Simulation summary

## beta-Ag₂MoO₄
B3LYP results
remark: the highest of several
LO phonon at Γ: 873 cm⁻¹